DFT results

We ran r²SCAN+rVV10 on Br$_{4}$OsY$_{4}$ (C2/c) and found that its mean on site force constant (Y) is 127 N/m, its mean on site force constant (Os) is 211 N/m and its mean on site force constant (Br) is 57 N/m. We ran r2SCAN on CdF$_{8}$K$_{6}$ (Fm$\bar{3}$m) and found that its mean on site force constant (K) is 50 N/m, its mean on site force constant (Cd) is 173 N/m and its mean on site force constant (F) is 56 N/m.